Computed values

[r²SCAN+U] CrBaO3 (space group C2221): elastic stiffness constant C11 = 247 GPa, elastic stiffness constant C12 = 79.4 GPa, elastic stiffness constant C13 = 63.3 GPa, elastic stiffness constant C22 = 246 GPa, elastic stiffness constant C23 = 64.5 GPa, elastic stiffness constant C33 = 304 GPa
[DFT (r2SCAN)] Ir3Hf on top of Al2O3 (remark: a learned potential made the glass; this method failed a lab check: effective work function on HfO₂): effective workfunction Φ_eff = 4.604 eV
[r²SCAN+rVV10] GaScBa2Se5 (space group Cmc21), T = 300 K: intragrain lattice thermal conductivity along a for a grain size of 100 nm = 2.7 W/m·K, κL along b in a single 100 nm grain = 0.65 W/m·K, phonon thermal conductivity in the c direction inside one 100 nm grain = 0.96 W/m·K
[DFT (r2SCAN)] PtRuP (space group F-43m): density of states within about 0.2 eV of the Fermi energy = 0.329 states/eV per atom, mean Fermi velocity ⟨vF⟩ = 8.824 10⁵ m/s, VRH shear modulus G = 98.90 GPa, isotropic Young's modulus in the Voigt–Reuss–Hill (VRH) scheme = 262.7 GPa, c11 = 530.5 GPa, c12 = 117.4 GPa
[DFT (r2SCAN)] double perovskite NbScCa2O6, T = 600 K: cubic anharmonic force as a percentage of the harmonic force at classical thermal displacements = 21, percentage contribution of four-phonon processes to the scattering of heat-carrying phonons = 17, percent of lattice heat conduction due to interband phonon tunneling = 35
[DFT (PBEsol)] thortveitite (scandium pyrosilicate) (space group C2/m), antimony atom occupying a scandium lattice site, doped with 12.5% antimony: calculated widest band gap in the vicinity of the Fermi level = 3.424 eV, calculated energy separation between the highest filled and lowest empty states = 3.424 eV
[hybrid DFT (HSE06)] NiCoBaAs2 (space group I-4m2) (remark: doubtful: it relaxed to a cell whose proportions differ from the given one's by over 8%): bulk modulus B = 61 GPa
[DFT (r2SCAN)] SnNi2Nb2 (space group Cmmm): N_4d(EF) of Nb in states/(eV·Nb atom) = 0.76, N_3d(EF) of Ni in states/(eV·Ni atom) = 0.47, N_5s(EF) of Sn in states/(eV·Sn atom) = 0.030, N_5p(EF) of Sn in states/(eV·Sn atom) = 0.20
[DFT (r2SCAN)] CuCd2As2O8 (space group P-1): V/N = 13.6 A^3/atom
[DFT (r2SCAN)] Ga2In2AgMg5 (space group P4/mbm): ħω_p (intraband, unscreened) = 5.21 eV, lowest unscreened intraband plasma energy over electric-field directions = 4.52 eV, lowest bulk plasmon energy = 11.65 eV, plasmonic quality factor −ε1/ε2 at 633 nm = 1.4, αs (opaque sample) = 18 %, T_lum (film thickness 10 nm) = 20 %
[r²SCAN0] lead tetraborate (space group Pmn21): E_form = -2.47 eV per atom; vs measured: formation enthalpy = -2858 kJ/mol (298 K)
[DFT (r2SCAN)] Mg2GeO4 (space group Imma): highest longitudinal-optic (LO) polar mode frequency = 797 cm⁻¹
[hybrid DFT (HSE06)] Al2Ga4PAs5 (space group P1), neutral vacancy on the aluminum sublattice (site 1 of 2), 24-atom host supercell: calculated widest band gap in the vicinity of the Fermi level = 1.355 eV, calculated energy separation between the highest filled and lowest empty states = 0.000 eV
[DFT (r2SCAN)] Ag2LiF4 (space group Fddd): Vzz at the Li nucleus = 0.05 ×10²¹ V/m², quadrupole asymmetry parameter for lithium = 0.55, magnitude of the Li quadrupole coupling constant = 0.052 MHz, highest Li NQR frequency = 0.027 MHz, Vzz at the Ag nucleus = 5.00 ×10²¹ V/m², quadrupole asymmetry parameter for silver = 0.33
[hybrid DFT (HSE06)] ZrAuAl (space group F-43m), +2% biaxial strain in the (001) plane, other dimensions held: calculated band gap Eg = 0.77 eV
[PBEsol+DMFT] InHfTi2 (space group Cmmm): largest paramagnetic-state d-shell local moment at long times = 0.239 μB, largest equal-time local magnetic moment of any d shell = 1.664 μB, effective mass enhancement = 1.200
[DFT (r2SCAN)] terbium aluminium borate (space group R32): phonon cut-off frequency ν_max = 1469 cm⁻¹, maximum longitudinal phonon frequency at the Gamma point = 1469 cm⁻¹, average phonon frequency ⟨ω⟩ = 585 cm⁻¹, ΘD from the first moment of the phonon DOS = 1122 K, largest gap in the phonon spectrum = 196 cm⁻¹, ZPVE = 108.7 meV/atom
[hybrid DFT (HSE06)] Cd2CuTi2Zr (space group I4/mmm), in the unit cell of ZrTi2CuIn2: net spin moment = 0.59 μB/atom
[DFT (LDA)] ordered NiZr0.5Ti0.5 (space group C2/m), at p = 7.5 GPa: calculated band gap Eg = 0.00 eV
[DFT (r2SCAN)] Al3LaO6 (space group C2/c) (remark: without LO-TO splitting): maximum zone-center phonon frequency (no LO-TO splitting) = 966 cm⁻¹
[r²SCAN+rVV10] C10H11Cl2NO2 (space group Pc): shear modulus G = 5.0 GPa, modulus of elasticity in tension = 13.2 GPa, Poisson's coefficient ν = 0.32, ρ = 1.59 g/cm³, bulk modulus = 11.5 GPa, AU = 1.9
[DFT (r2SCAN)] CuNbSi2 (space group P4/nmm): plasma energy ħω_p = 2.3 eV, root-mean-square Fermi velocity = 0.40 ×10⁶ m/s, electron–phonon coupling-weighted log-average phonon energy ħω_log = 30 meV, ħω̄_2 = 36 meV, λ⟨ω²⟩ = 170 meV², phonon energy at which the cumulative electron-phonon coupling λ(ω) reaches half its total = 38 meV
[DFT (r2SCAN)] Bi2Ba3O8 (space group R-3m): lowest zone-center optical phonon frequency (negative if imaginary) = -82.98 cm⁻¹, average high-frequency dielectric constant = 4.027, direction-averaged n(0) = 2.007
[SCAN] Al4CuPt2 (space group R-3m): density of states within about 0.2 eV of the Fermi energy = 0.299 states/eV per atom
[DFT (r2SCAN)] double perovskite barium indium tantalate, self-trapped hole polaron: trapping energy E_trap = 0.40 eV, energy level above the valence band maximum = 1.43 eV, lattice deformation energy = 1.03 eV, migration barrier = 0.14 eV
[DFT (r2SCAN)] Ac2Cu2O5 (space group C2/m): E above hull = 32 meV/atom, atomization energy per atom = 5.57 eV per atom, ρ = 7.97 g/cm³, energy of formation including the spin-orbit interaction = -2.337 eV per atom
[r²SCAN+rVV10] AuSr5As2O (space group Cmc21): resistivity × MFP, worst axis = 240 ×10⁻¹⁶ Ω m², transport spin polarisation = 7 %
[DFT (r2SCAN)] SnNiNb2 (space group P4/mmm): mean net atomic charge of Nb from Bader analysis = 0.57 e, mean net atomic charge of Ni from Bader analysis = -0.68 e, mean net atomic charge of Sn from Bader analysis = -0.45 e
[DFT (r2SCAN)] niobium monophosphide (space group P-6m2): ε2^inter(3 eV) = 15, ε2^inter(5 eV) = 16
[DFT (r2SCAN)] Ga2RhY6 (space group P-62m): volume-normalised absorption cross-section of a small spherical particle in water over 400–700 nm = 17 μm²/μm³, volume-normalised absorption cross-section of a small spherical particle in water over 700–1350 nm = 6.5 μm²/μm³
[DFT (r2SCAN)] TaCu3Se3S (space group R3m), T = 300 K: cubic anharmonic force as a percentage of the harmonic force at classical thermal displacements = 18, percentage contribution of four-phonon processes to the scattering of heat-carrying phonons = 10, percent of lattice heat conduction due to interband phonon tunneling = 1
[DFT (r2SCAN)] Ti2V3Ru (space group P63/mmc): spectral extent of optical hyperbolicity = 0.00 eV, avg. Im ε_inter for λ from 800 to 2500 nm = 60